{"formula": "Sn3Ca9N2", "sg": "P-3m1", "xc": "DFT-r2SCAN", "isochoric heat capacity (50 K) [J/(mol K)]": 108, "isochoric heat capacity (100 K) [J/(mol K)]": 214, "isochoric heat capacity (200 K) [J/(mol K)]": 295, "isochoric heat capacity (298 K) [J/(mol K)]": 322, "isochoric heat capacity (600 K) [J/(mol K)]": 342, "isochoric heat capacity (1000 K) [J/(mol K)]": 347}
{"formula": "mixed-valence perovskite AuCsI3", "xc": "r2SCAN+rVV10", "isochoric heat capacity (50 K) [J/(mol K)]": 91.5, "isochoric heat capacity (100 K) [J/(mol K)]": 112.5, "isochoric heat capacity (200 K) [J/(mol K)]": 121.0, "isochoric heat capacity (298 K) [J/(mol K)]": 123.0, "isochoric heat capacity (600 K) [J/(mol K)]": 124.5, "isochoric heat capacity (1000 K) [J/(mol K)]": 124.5}
{"formula": "Al4CdP4Se", "sg": "R3m", "xc": "DFT-r2SCAN", "isochoric heat capacity (50 K) [J/(mol K)]": 43, "isochoric heat capacity (100 K) [J/(mol K)]": 102, "isochoric heat capacity (200 K) [J/(mol K)]": 180, "isochoric heat capacity (298 K) [J/(mol K)]": 212, "isochoric heat capacity (600 K) [J/(mol K)]": 239, "isochoric heat capacity (1000 K) [J/(mol K)]": 246}
{"formula": "RhBi2AgO6", "sg": "R3", "xc": "DFT-r2SCAN", "isochoric heat capacity (50 K) [J/(mol K)]": 54, "isochoric heat capacity (100 K) [J/(mol K)]": 106, "isochoric heat capacity (200 K) [J/(mol K)]": 175, "isochoric heat capacity (298 K) [J/(mol K)]": 208, "isochoric heat capacity (600 K) [J/(mol K)]": 238, "isochoric heat capacity (1000 K) [J/(mol K)]": 245}
{"formula": "In2(HPO3)3", "sg": "P63/m", "xc": "DFT-r2SCAN", "isochoric heat capacity (50 K) [J/(mol K)]": 56, "isochoric heat capacity (100 K) [J/(mol K)]": 116, "isochoric heat capacity (200 K) [J/(mol K)]": 197, "isochoric heat capacity (298 K) [J/(mol K)]": 250, "isochoric heat capacity (600 K) [J/(mol K)]": 338, "isochoric heat capacity (1000 K) [J/(mol K)]": 382}
{"formula": "In2S5", "sg": "Cc", "xc": "r2SCAN+rVV10", "isochoric heat capacity (50 K) [J/(mol K)]": 52.5, "isochoric heat capacity (100 K) [J/(mol K)]": 95.9, "isochoric heat capacity (200 K) [J/(mol K)]": 141.4, "isochoric heat capacity (298 K) [J/(mol K)]": 157.5, "isochoric heat capacity (600 K) [J/(mol K)]": 170.1, "isochoric heat capacity (1000 K) [J/(mol K)]": 172.9}
{"formula": "PdGd2BaO5", "sg": "P4/mbm", "xc": "DFT-r2SCAN", "isochoric heat capacity (50 K) [J/(mol K)]": 45.9, "isochoric heat capacity (100 K) [J/(mol K)]": 103.5, "isochoric heat capacity (200 K) [J/(mol K)]": 162.9, "isochoric heat capacity (298 K) [J/(mol K)]": 189.0, "isochoric heat capacity (600 K) [J/(mol K)]": 214.2, "isochoric heat capacity (1000 K) [J/(mol K)]": 220.5}
{"formula": "FeYBaO4", "sg": "Pnma", "xc": "r2SCAN+U", "isochoric heat capacity (50 K) [J/(mol K)]": 23.8, "isochoric heat capacity (100 K) [J/(mol K)]": 65.8, "isochoric heat capacity (200 K) [J/(mol K)]": 120.4, "isochoric heat capacity (298 K) [J/(mol K)]": 144.2, "isochoric heat capacity (600 K) [J/(mol K)]": 165.9, "isochoric heat capacity (1000 K) [J/(mol K)]": 171.5}
{"formula": "HfZrO4", "sg": "P21", "xc": "DFT-r2SCAN", "isochoric heat capacity (50 K) [J/(mol K)]": 13.2, "isochoric heat capacity (100 K) [J/(mol K)]": 42.0, "isochoric heat capacity (200 K) [J/(mol K)]": 87.6, "isochoric heat capacity (298 K) [J/(mol K)]": 112.8, "isochoric heat capacity (600 K) [J/(mol K)]": 138.6, "isochoric heat capacity (1000 K) [J/(mol K)]": 145.2}
{"formula": "TiBa4Sb4", "sg": "P4_2/nmc", "xc": "r2SCAN+rVV10", "isochoric heat capacity (50 K) [J/(mol K)]": 131.4, "isochoric heat capacity (100 K) [J/(mol K)]": 186.3, "isochoric heat capacity (200 K) [J/(mol K)]": 212.4, "isochoric heat capacity (298 K) [J/(mol K)]": 218.7, "isochoric heat capacity (600 K) [J/(mol K)]": 223.2, "isochoric heat capacity (1000 K) [J/(mol K)]": 224.1}
{"formula": "X1-Lu2SiO5", "xc": "DFT-r2SCAN", "isochoric heat capacity (50 K) [J/(mol K)]": 24.0, "isochoric heat capacity (100 K) [J/(mol K)]": 61.6, "isochoric heat capacity (200 K) [J/(mol K)]": 113.6, "isochoric heat capacity (298 K) [J/(mol K)]": 144.0, "isochoric heat capacity (600 K) [J/(mol K)]": 180.0, "isochoric heat capacity (1000 K) [J/(mol K)]": 192.0}
{"formula": "Bi2ZnCaBa", "sg": "Cmc2_1", "xc": "r2SCAN+rVV10", "isochoric heat capacity (50 K) [J/(mol K)]": 69.0, "isochoric heat capacity (100 K) [J/(mol K)]": 103.5, "isochoric heat capacity (200 K) [J/(mol K)]": 118.5, "isochoric heat capacity (298 K) [J/(mol K)]": 122.0, "isochoric heat capacity (600 K) [J/(mol K)]": 124.0, "isochoric heat capacity (1000 K) [J/(mol K)]": 124.5}
{"formula": "YKGeS4", "sg": "P2_1", "xc": "r2SCAN+rVV10", "isochoric heat capacity (50 K) [J/(mol K)]": 48.3, "isochoric heat capacity (100 K) [J/(mol K)]": 99.4, "isochoric heat capacity (200 K) [J/(mol K)]": 143.5, "isochoric heat capacity (298 K) [J/(mol K)]": 158.9, "isochoric heat capacity (600 K) [J/(mol K)]": 170.1, "isochoric heat capacity (1000 K) [J/(mol K)]": 172.9}
{"formula": "LiEu2(CN2)I3", "sg": "Fd-3m", "xc": "DFT-r2SCAN", "isochoric heat capacity (50 K) [J/(mol K)]": 91.8, "isochoric heat capacity (100 K) [J/(mol K)]": 141.3, "isochoric heat capacity (200 K) [J/(mol K)]": 177.3, "isochoric heat capacity (298 K) [J/(mol K)]": 191.7, "isochoric heat capacity (600 K) [J/(mol K)]": 207.9, "isochoric heat capacity (1000 K) [J/(mol K)]": 216.9}
{"formula": "Al2PbO4", "sg": "Ama2", "xc": "DFT-r2SCAN", "isochoric heat capacity (50 K) [J/(mol K)]": 27.3, "isochoric heat capacity (100 K) [J/(mol K)]": 54.6, "isochoric heat capacity (200 K) [J/(mol K)]": 96.6, "isochoric heat capacity (298 K) [J/(mol K)]": 123.2, "isochoric heat capacity (600 K) [J/(mol K)]": 156.8, "isochoric heat capacity (1000 K) [J/(mol K)]": 167.3}
{"formula": "FeNi3BaO8", "sg": "C2/m", "xc": "r2SCAN+U", "isochoric heat capacity (50 K) [J/(mol K)]": 31, "isochoric heat capacity (100 K) [J/(mol K)]": 77, "isochoric heat capacity (200 K) [J/(mol K)]": 174, "isochoric heat capacity (298 K) [J/(mol K)]": 235, "isochoric heat capacity (600 K) [J/(mol K)]": 296, "isochoric heat capacity (1000 K) [J/(mol K)]": 315}
{"formula": "Ni8Ge", "sg": "I4/mmm", "xc": "DFT-r2SCAN", "isochoric heat capacity (50 K) [J/(mol K)]": 34.2, "isochoric heat capacity (100 K) [J/(mol K)]": 117.9, "isochoric heat capacity (200 K) [J/(mol K)]": 187.2, "isochoric heat capacity (298 K) [J/(mol K)]": 206.1, "isochoric heat capacity (600 K) [J/(mol K)]": 219.6, "isochoric heat capacity (1000 K) [J/(mol K)]": 223.2}
{"formula": "CaO", "sg": "P6_3/mmc", "xc": "DFT-r2SCAN", "isochoric heat capacity (50 K) [J/(mol K)]": 3.8, "isochoric heat capacity (100 K) [J/(mol K)]": 15.6, "isochoric heat capacity (200 K) [J/(mol K)]": 33.8, "isochoric heat capacity (298 K) [J/(mol K)]": 41.4, "isochoric heat capacity (600 K) [J/(mol K)]": 47.6, "isochoric heat capacity (1000 K) [J/(mol K)]": 49.0, "lab value": "CaO (Fm-3m): heat capacity 42.2 J/(mol K) (291 K)"}
{"formula": "RuCa3NaO6", "sg": "R-3c", "xc": "DFT-r2SCAN", "isochoric heat capacity (50 K) [J/(mol K)]": 24, "isochoric heat capacity (100 K) [J/(mol K)]": 89, "isochoric heat capacity (200 K) [J/(mol K)]": 179, "isochoric heat capacity (298 K) [J/(mol K)]": 221, "isochoric heat capacity (600 K) [J/(mol K)]": 258, "isochoric heat capacity (1000 K) [J/(mol K)]": 268}
{"formula": "HoLiS2", "sg": "R-3m", "xc": "DFT-r2SCAN", "isochoric heat capacity (50 K) [J/(mol K)]": 22.0, "isochoric heat capacity (100 K) [J/(mol K)]": 55.6, "isochoric heat capacity (200 K) [J/(mol K)]": 84.0, "isochoric heat capacity (298 K) [J/(mol K)]": 92.0, "isochoric heat capacity (600 K) [J/(mol K)]": 98.0, "isochoric heat capacity (1000 K) [J/(mol K)]": 99.2}
{"formula": "Hg5TlCl11", "sg": "C2/m", "xc": "r2SCAN+rVV10", "isochoric heat capacity (50 K) [J/(mol K)]": 224, "isochoric heat capacity (100 K) [J/(mol K)]": 318, "isochoric heat capacity (200 K) [J/(mol K)]": 384, "isochoric heat capacity (298 K) [J/(mol K)]": 405, "isochoric heat capacity (600 K) [J/(mol K)]": 418, "isochoric heat capacity (1000 K) [J/(mol K)]": 422}
{"formula": "Mo2ULi2O10", "sg": "P-1", "xc": "DFT-r2SCAN", "isochoric heat capacity (50 K) [J/(mol K)]": 61, "isochoric heat capacity (100 K) [J/(mol K)]": 140, "isochoric heat capacity (200 K) [J/(mol K)]": 234, "isochoric heat capacity (298 K) [J/(mol K)]": 282, "isochoric heat capacity (600 K) [J/(mol K)]": 340, "isochoric heat capacity (1000 K) [J/(mol K)]": 362}
{"formula": "CaO2", "sg": "C2/c", "xc": "DFT-r2SCAN", "isochoric heat capacity (50 K) [J/(mol K)]": 5.4, "isochoric heat capacity (100 K) [J/(mol K)]": 24.3, "isochoric heat capacity (200 K) [J/(mol K)]": 49.5, "isochoric heat capacity (298 K) [J/(mol K)]": 59.7, "isochoric heat capacity (600 K) [J/(mol K)]": 69.9, "isochoric heat capacity (1000 K) [J/(mol K)]": 72.9}
{"formula": "Sc2SiS", "sg": "R-3m", "xc": "DFT-r2SCAN", "isochoric heat capacity (50 K) [J/(mol K)]": 12.4, "isochoric heat capacity (100 K) [J/(mol K)]": 44.4, "isochoric heat capacity (200 K) [J/(mol K)]": 78.4, "isochoric heat capacity (298 K) [J/(mol K)]": 89.2, "isochoric heat capacity (600 K) [J/(mol K)]": 96.8, "isochoric heat capacity (1000 K) [J/(mol K)]": 98.8}
{"formula": "dolomite-type MgSnB2O6", "xc": "DFT-r2SCAN", "isochoric heat capacity (50 K) [J/(mol K)]": 11, "isochoric heat capacity (100 K) [J/(mol K)]": 46, "isochoric heat capacity (200 K) [J/(mol K)]": 111, "isochoric heat capacity (298 K) [J/(mol K)]": 152, "isochoric heat capacity (600 K) [J/(mol K)]": 209, "isochoric heat capacity (1000 K) [J/(mol K)]": 232}
{"formula": "orthorhombic TiDy2O5", "xc": "DFT-r2SCAN", "isochoric heat capacity (50 K) [J/(mol K)]": 24.0, "isochoric heat capacity (100 K) [J/(mol K)]": 64.0, "isochoric heat capacity (200 K) [J/(mol K)]": 123.2, "isochoric heat capacity (298 K) [J/(mol K)]": 153.6, "isochoric heat capacity (600 K) [J/(mol K)]": 185.6, "isochoric heat capacity (1000 K) [J/(mol K)]": 194.4}
{"formula": "Nb2SrO6", "sg": "C2/m", "xc": "DFT-r2SCAN", "isochoric heat capacity (50 K) [J/(mol K)]": 29.7, "isochoric heat capacity (100 K) [J/(mol K)]": 77.4, "isochoric heat capacity (200 K) [J/(mol K)]": 138.6, "isochoric heat capacity (298 K) [J/(mol K)]": 171.0, "isochoric heat capacity (600 K) [J/(mol K)]": 207.0, "isochoric heat capacity (1000 K) [J/(mol K)]": 217.8, "lab value": "Nb2SrO6 (P21/c): heat capacity 170.2 J/(mol K) (298.15 K)"}
{"formula": "CaAl12O19", "sg": "P63mc", "xc": "DFT-r2SCAN", "isochoric heat capacity (50 K) [J/(mol K)]": 29, "isochoric heat capacity (100 K) [J/(mol K)]": 122, "isochoric heat capacity (200 K) [J/(mol K)]": 352, "isochoric heat capacity (298 K) [J/(mol K)]": 515, "isochoric heat capacity (600 K) [J/(mol K)]": 704, "isochoric heat capacity (1000 K) [J/(mol K)]": 762}
{"formula": "AgNa2P2O7", "sg": "C2/c", "xc": "DFT-r2SCAN", "isochoric heat capacity (50 K) [J/(mol K)]": 42, "isochoric heat capacity (100 K) [J/(mol K)]": 98, "isochoric heat capacity (200 K) [J/(mol K)]": 168, "isochoric heat capacity (298 K) [J/(mol K)]": 208, "isochoric heat capacity (600 K) [J/(mol K)]": 264, "isochoric heat capacity (1000 K) [J/(mol K)]": 284}
{"formula": "Sn2Mn", "sg": "I4/mcm", "xc": "DFT-r2SCAN", "isochoric heat capacity (50 K) [J/(mol K)]": 34.8, "isochoric heat capacity (100 K) [J/(mol K)]": 58.5, "isochoric heat capacity (200 K) [J/(mol K)]": 69.9, "isochoric heat capacity (298 K) [J/(mol K)]": 72.6, "isochoric heat capacity (600 K) [J/(mol K)]": 74.4, "isochoric heat capacity (1000 K) [J/(mol K)]": 74.7}
{"formula": "Zr2O9As2", "sg": "C2/m", "xc": "DFT-r2SCAN", "isochoric heat capacity (50 K) [J/(mol K)]": 38, "isochoric heat capacity (100 K) [J/(mol K)]": 101, "isochoric heat capacity (200 K) [J/(mol K)]": 187, "isochoric heat capacity (298 K) [J/(mol K)]": 235, "isochoric heat capacity (600 K) [J/(mol K)]": 292, "isochoric heat capacity (1000 K) [J/(mol K)]": 312}
{"formula": "Sr4TeS3", "sg": "R-3m", "xc": "r2SCAN+rVV10", "isochoric heat capacity (50 K) [J/(mol K)]": 68.0, "isochoric heat capacity (100 K) [J/(mol K)]": 139.2, "isochoric heat capacity (200 K) [J/(mol K)]": 180.8, "isochoric heat capacity (298 K) [J/(mol K)]": 190.4, "isochoric heat capacity (600 K) [J/(mol K)]": 197.6, "isochoric heat capacity (1000 K) [J/(mol K)]": 198.4}